| compound | symmetry | functional | result |
|---|---|---|---|
| HfTaW4 | F-43m | r²SCAN | energy above the convex hull 71 meV atom⁻¹; cohesive energy of the solid 7.77 eV/atom; DOS(EF) 0.41 per eV per atom; band value of the electronic specific heat coefficient 5.82 mJ/(mol K²); D_calc 17.12 g/cm^3; formation energy E_f calculated with spin–orbit coupling (SOC) -0.069 eV/atom |
| URuSb2 | P4/nmm | r²SCAN | energy above the convex hull 0.0 meV atom⁻¹; cohesive energy of the solid 4.73 eV/atom; DOS(EF) 0.68 per eV per atom; band value of the electronic specific heat coefficient 6.40 mJ/(mol K²); D_calc 10.56 g/cm^3; formation energy E_f calculated with spin–orbit coupling (SOC) -0.517 eV/atom |
| WFe4Ge | Imma | r²SCAN | energy above the convex hull 103 meV atom⁻¹; cohesive energy of the solid 5.04 eV/atom; DOS(EF) 0.50 per eV per atom; band value of the electronic specific heat coefficient 7.02 mJ/(mol K²); D_calc 10.47 g/cm^3; formation energy E_f calculated with spin–orbit coupling (SOC) 0.052 eV/atom |
| Mg2HgGe | Fm-3m | r²SCAN | energy above the convex hull 121 meV atom⁻¹; cohesive energy of the solid 2.08 eV/atom; DOS(EF) 0.23 per eV per atom; band value of the electronic specific heat coefficient 2.16 mJ/(mol K²); D_calc 6.69 g/cm^3; formation energy E_f calculated with spin–orbit coupling (SOC) -0.166 eV/atom |
| HgGaI | P3m1 | r²SCAN+rVV10 | energy above the convex hull 92 meV atom⁻¹; cohesive energy of the solid 1.90 eV/atom; DOS(EF) 0.03 per eV per atom; band value of the electronic specific heat coefficient 0.21 mJ/(mol K²); D_calc 7.05 g/cm^3; formation energy E_f calculated with spin–orbit coupling (SOC) -0.139 eV/atom |
| Zr5O2N5 | C2/m | r²SCAN | energy above the convex hull 58 meV atom⁻¹; cohesive energy of the solid 7.11 eV/atom; DOS(EF) 0.09 per eV per atom; band value of the electronic specific heat coefficient 2.4 mJ/(mol K²); D_calc 6.45 g/cm^3 |
| Sc2AuZn2 | Cm | r²SCAN | energy above the convex hull 51 meV atom⁻¹; cohesive energy of the solid 3.42 eV/atom; DOS(EF) 0.61 per eV per atom; band value of the electronic specific heat coefficient 7.15 mJ/(mol K²); D_calc 7.55 g/cm^3; formation energy E_f calculated with spin–orbit coupling (SOC) -0.558 eV/atom |
| TiFeNiGa | F-43m | r²SCAN | energy above the convex hull 30 meV atom⁻¹; cohesive energy of the solid 4.62 eV/atom; DOS(EF) 0.43 per eV per atom; band value of the electronic specific heat coefficient 4.00 mJ/(mol K²); D_calc 7.71 g/cm^3 |
| Ba6AgIn2N | P2_1/c | r²SCAN | energy above the convex hull 55 meV atom⁻¹; cohesive energy of the solid 2.90 eV/atom; DOS(EF) 0.42 per eV per atom; band value of the electronic specific heat coefficient 9.9 mJ/(mol K²); D_calc 4.80 g/cm^3 |
| RbPdPu2S4 | Cmcm | r²SCAN | energy above the convex hull 26 meV atom⁻¹; cohesive energy of the solid 4.60 eV/atom; DOS(EF) 0.57 per eV per atom; band value of the electronic specific heat coefficient 10.80 mJ/(mol K²); D_calc 6.81 g/cm^3; formation energy E_f calculated with spin–orbit coupling (SOC) -1.690 eV/atom |
| MnPtZn4 | Cmmm | r²SCAN | energy above the convex hull 45 meV atom⁻¹; cohesive energy of the solid 2.77 eV/atom; DOS(EF) 0.28 per eV per atom; band value of the electronic specific heat coefficient 3.90 mJ/(mol K²); D_calc 9.97 g/cm^3; formation energy E_f calculated with spin–orbit coupling (SOC) -0.297 eV/atom |
| Cu7Au | Fm-3m | r²SCAN | energy above the convex hull 25 meV atom⁻¹; cohesive energy of the solid 3.83 eV/atom; DOS(EF) 0.28 per eV per atom; band value of the electronic specific heat coefficient 5.28 mJ/(mol K²); D_calc 10.81 g/cm^3; formation energy E_f calculated with spin–orbit coupling (SOC) -0.004 eV/atom |
| Mg14AgIn | P4/mmm | r²SCAN | energy above the convex hull 34 meV atom⁻¹; cohesive energy of the solid 1.85 eV/atom; DOS(EF) 0.36 per eV per atom; band value of the electronic specific heat coefficient 13.6 mJ/(mol K²); D_calc 2.67 g/cm^3 |
| Ti5S8 | C2/m | r²SCAN | energy above the convex hull 2 meV atom⁻¹; cohesive energy of the solid 5.23 eV/atom; DOS(EF) 0.39 per eV per atom; band value of the electronic specific heat coefficient 12.1 mJ/(mol K²); D_calc 3.49 g/cm^3 |
| InCr4S8 | F-43m | r²SCAN | energy above the convex hull 20 meV atom⁻¹; cohesive energy of the solid 4.01 eV/atom; DOS(EF) 0.76 per eV per atom; band value of the electronic specific heat coefficient 23.4 mJ/(mol K²); D_calc 3.77 g/cm^3 |
| MnFe2Ir5 | Pbam | r²SCAN | energy above the convex hull 50 meV atom⁻¹; cohesive energy of the solid 6.20 eV/atom; DOS(EF) 0.65 per eV per atom; band value of the electronic specific heat coefficient 12.32 mJ/(mol K²); D_calc 17.18 g/cm^3; formation energy E_f calculated with spin–orbit coupling (SOC) -0.178 eV/atom |
| Y2Au3Al4Sn | P-4m2 | r²SCAN | energy above the convex hull 66 meV atom⁻¹; cohesive energy of the solid 4.29 eV/atom; DOS(EF) 0.30 per eV per atom; band value of the electronic specific heat coefficient 7.0 mJ/(mol K²); D_calc 8.22 g/cm^3; formation energy E_f calculated with spin–orbit coupling (SOC) -0.705 eV/atom |
| ScRh2B3 | Cmcm | r²SCAN | energy above the convex hull 15 meV atom⁻¹; cohesive energy of the solid 6.28 eV/atom; DOS(EF) 0.27 per eV per atom; band value of the electronic specific heat coefficient 3.78 mJ/(mol K²); D_calc 7.34 g/cm^3 |
| MgZrNiRh | F-43m | r²SCAN | energy above the convex hull 59 meV atom⁻¹; cohesive energy of the solid 4.91 eV/atom; DOS(EF) 0.64 per eV per atom; band value of the electronic specific heat coefficient 6.04 mJ/(mol K²); D_calc 7.34 g/cm^3 |
| Ba3In2Al2 | C2/m | r²SCAN | energy above the convex hull 43 meV atom⁻¹; cohesive energy of the solid 3.00 eV/atom; DOS(EF) 0.53 per eV per atom; band value of the electronic specific heat coefficient 8.75 mJ/(mol K²); D_calc 4.50 g/cm^3 |
| CrTeSe | C2/m | r²SCAN+rVV10 | energy above the convex hull 107 meV atom⁻¹; cohesive energy of the solid 3.47 eV/atom; DOS(EF) 0.49 per eV per atom; band value of the electronic specific heat coefficient 3.45 mJ/(mol K²); D_calc 5.97 g/cm^3; formation energy E_f calculated with spin–orbit coupling (SOC) -0.487 eV/atom |
| ScTaGa | P4/nmm | r²SCAN | energy above the convex hull 17 meV atom⁻¹; cohesive energy of the solid 5.38 eV/atom; DOS(EF) 0.34 per eV per atom; band value of the electronic specific heat coefficient 2.40 mJ/(mol K²); D_calc 8.46 g/cm^3; formation energy E_f calculated with spin–orbit coupling (SOC) -0.442 eV/atom |
| Y2Pd | I4/mmm | r²SCAN | energy above the convex hull 66 meV atom⁻¹; cohesive energy of the solid 4.67 eV/atom; DOS(EF) 0.65 per eV per atom; band value of the electronic specific heat coefficient 4.59 mJ/(mol K²); D_calc 6.23 g/cm^3 |
| FePd4PtP | P4/mmm | r²SCAN | energy above the convex hull 2 meV atom⁻¹; cohesive energy of the solid 4.71 eV/atom; DOS(EF) 0.27 per eV per atom; band value of the electronic specific heat coefficient 4.41 mJ/(mol K²); D_calc 11.41 g/cm^3; formation energy E_f calculated with spin–orbit coupling (SOC) -0.391 eV/atom |
| Ti2CoIr9 | P4/mmm | r²SCAN | energy above the convex hull 27 meV atom⁻¹; cohesive energy of the solid 7.02 eV/atom; DOS(EF) 0.66 per eV per atom; band value of the electronic specific heat coefficient 18.7 mJ/(mol K²); D_calc 18.56 g/cm^3; formation energy E_f calculated with spin–orbit coupling (SOC) -0.503 eV/atom |
| CoTi6N4 | Cmcm | r²SCAN | energy above the convex hull 19 meV atom⁻¹; cohesive energy of the solid 6.27 eV/atom; DOS(EF) 0.48 per eV per atom; band value of the electronic specific heat coefficient 12.3 mJ/(mol K²); D_calc 5.58 g/cm^3 |
| AgAu4Ga | Imma | r²SCAN | energy above the convex hull 48 meV atom⁻¹; cohesive energy of the solid 3.30 eV/atom; DOS(EF) 0.29 per eV per atom; band value of the electronic specific heat coefficient 4.14 mJ/(mol K²); D_calc 15.21 g/cm^3; formation energy E_f calculated with spin–orbit coupling (SOC) -0.067 eV/atom |
| La3RhAg | Cmcm | r²SCAN | energy above the convex hull 32 meV atom⁻¹; cohesive energy of the solid 4.47 eV/atom; DOS(EF) 1.11 per eV per atom; band value of the electronic specific heat coefficient 13.05 mJ/(mol K²); D_calc 7.12 g/cm^3 |
| BaMg11Pd | C2/m | r²SCAN | energy above the convex hull 34 meV atom⁻¹; cohesive energy of the solid 2.06 eV/atom; DOS(EF) 0.52 per eV per atom; band value of the electronic specific heat coefficient 15.9 mJ/(mol K²); D_calc 2.72 g/cm^3 |
| Ta4V9 | R-3m | r²SCAN | energy above the convex hull 69 meV atom⁻¹; cohesive energy of the solid 5.74 eV/atom; DOS(EF) 0.97 per eV per atom; band value of the electronic specific heat coefficient 29.6 mJ/(mol K²); D_calc 10.1 g/cm^3; formation energy E_f calculated with spin–orbit coupling (SOC) -0.060 eV/atom |
| Pd2Au3 | P4/mmm | r²SCAN | energy above the convex hull 33 meV atom⁻¹; cohesive energy of the solid 3.77 eV/atom; DOS(EF) 0.37 per eV per atom; band value of the electronic specific heat coefficient 4.40 mJ/(mol K²); D_calc 16.12 g/cm^3; formation energy E_f calculated with spin–orbit coupling (SOC) -0.080 eV/atom |
| LaZrGe3 | P6_3/mmc | r²SCAN | energy above the convex hull 2 meV atom⁻¹; cohesive energy of the solid 5.06 eV/atom; DOS(EF) 0.25 per eV per atom; band value of the electronic specific heat coefficient 2.95 mJ/(mol K²); D_calc 6.67 g/cm^3 |